Calculated properties

| crystal | space group | system | method | remark | result |
|---|---|---|---|---|---|
| CsKPdCl4 | Pmmm, No. 47 | - | PET-MAD-S 1.6 (machine-learned potential) | - | lowest ω_opt(Γ) (< 0 if imaginary) 60.19 cm⁻¹ |
| Nb2V3Al | P63/mmc | - | r2SCAN | - | CIELAB lightness L* 81; a* value 1; CIELAB b* (+ yellow, − blue) 0.00; metric chroma C*ab 1 |
| As3PTe6 | Cm | - | rVV10 | - | polycrystalline shear modulus in the Voigt-Reuss-Hill approximation 17.85 GPa; Young's modulus E in the Hill approximation 44.36 GPa; highest phonon frequency at q = 0 for the cell used in the calculation 257.5 cm⁻¹; mixing energy relative to As2Te3 and P2Te3 in the C2/m structure 2.172 meV atom⁻¹; Voigt-Reuss-Hill Poisson ratio ν_VRH 0.242 |
| La2Pd3AgGe4 | P-4m2 | - | r2SCAN | metallic, and in good metals electrons carry most of the heat | Pugh ratio (K/G) 2.60; vl 4.48 km/s; sound velocity vT (shear mode) 2.26 km/s; average elastic wave velocity vm 2.53 km/s; Debye temperature 278 K; lower limit of lattice thermal conductivity 0.68 W/mK |
| Ti2Pd2InSb | I-42d, No. 122 | - | r2SCAN | - | maximum phonon frequency 247 cm⁻¹; arithmetic mean of the phonon frequencies 167 cm⁻¹; Debye characteristic temperature from the first moment of the phonon spectrum 320 K; maximum phonon gap 22 cm⁻¹; zero-point vibrational energy (ZPVE) 31.0 meV atom⁻¹; mass-specific isochoric heat capacity at 298 K 0.259 J/(g K) |
| La8Fe2Co | P-1, No. 2 | - | r2SCAN | - | maximum spin moment within an atomic sphere 0.28 Bohr magnetons |
| Y2Rh2Sn | C2/c, No. 15 | - | r2SCAN | - | real relative permittivity (n² − k²) at 633 nm 0.16; dielectric loss factor ε″ at 633 nm wavelength 18 |
| Li2AlRhO4 | C2/m, No. 12 | - | r2SCAN+SOC | - | magnitude of the valence-band spin splitting 0.00 meV; spin-splitting coefficient αVB 0.00 eV Å; spin splitting of the conduction band 0.00 meV; spin-splitting parameter α of the conduction band 0.00 eV Å |
| Ca3Ni7B2 (0001) | R-3m, No. 166 | half a layer of Ni termination above Ca | r2SCAN | - | surface relaxation Δz of the outer Ni atoms (relative to the slab center, outward positive) -0.32 Å |
| CrAu5 | Cm, No. 8 | - | r2SCAN | - | Cr 3d partial density of states at the Fermi level per eV per Cr atom 0.45; Au 5d partial density of states at the Fermi level per eV per Au atom 0.079 |
| AgPd2Zn | P4/mmm, No. 123 | initial space group P4/mmm | HSE06 | doubtful | average Fermi velocity 10.77 10⁵ m/s |
| CsBiO | P-3m1, No. 164 | - | optB86b-vdW | - | magnetization M 0.0 μB/atom |
| ScSnF7 | Imma, No. 74 | - | r2SCAN | - | mass loss as F2 in the first decomposition step 8.5 % |
| Ba7BiSe5 | Cmcm, No. 63 | - | r2SCAN+rVV10 | - | theoretical Eg 0.0 eV |
| ZnInAlTe3Se | P1, No. 1 | conduction electrons | HSE06+SOC | - | thermoelectric power at 900 K and a carrier density of 1e+18 cm⁻³ -619 uV/K; thermoelectric power at 900 K and a carrier density of 1e+19 cm⁻³ -422 uV/K; thermoelectric power at 900 K and a carrier density of 1e+20 cm⁻³ -235 uV/K; thermoelectric power at 900 K and a carrier density of 1e+21 cm⁻³ -93 uV/K |
| CoTi2WN5 | Cm, No. 8 | - | r2SCAN | - | mass per unit volume 7.14 g cm⁻³; cohesive energy of the solid 6.07 eV/atom |